crystal & theory & remark & electron barrier height [eV] & hole barrier height [eV] \\
\hline
TiN(100) [Fm$\bar{3}$m] contact on CaPtO$_3$(011) [Cmcm] & r2SCAN+rVV10 with HSE06 band edges & this method failed a lab check: a barrier's change between two metals on one substrate & 1.31 & 1.80 \\
Fm-3m Pb(100) on P21/c As2S3(010) & r2SCAN+rVV10 with HSE06 band edges & this method failed a lab check: a barrier's change between two metals on one substrate & 0.776 & 1.93 \\